[DFT-r2SCAN] tetragonal MnZnSn2As4 (I-4, #82): unit cell volume (16 atoms) = 414.2 Å³
[DFT-r2SCAN] hexagonal K2ReH9 (P-62m, #189): unit cell volume (36 atoms) = 434.2 Å³
[PET-OMat-S (machine-learned potential)] tetragonal NbRuRhAl (P4mm, #99): unit cell volume = 59.53 Å³, number of formula units Z = 1
[DFT-r2SCAN] Sr4PdAu7Sn2Ge6 (I-42m): unit cell volume (40 atoms) = 885.8 Å³
[LAK] monoclinic InGa2BN4 (Pm, #6): unit cell volume = 90.52 Å³, number of atoms in the cell = 8
[AM05] cubic Au2Pb (Fm-3m, #225): unit cell volume = 287.3 Å³, number of formula units Z = 4
[SevenNet-l3i5 (machine-learned potential)] cubic Ba2TiNbO6 (Fm-3m, #225): unit cell volume = 549.8 Å³, number of atoms in the cell = 40
[DFT-r2SCAN] Y2Pt2Ga2Sn (P1): unit cell volume = 281.1 Å³, number of atoms in the cell = 14, volume per atom = 20.08 Å³